{"compound": "tetragonal Co2 Ga3 Ni1", "space_group": "P4/mmm", "method": "HSE", "volume of the unit cell (Z = 1) [Å³]": 69.91}
{"compound": "tetragonal Se4 Si1 Zn2", "space_group": "I4̄2m", "method": "r²SCAN", "volume of the unit cell (14 atoms) [Å³]": 335.9}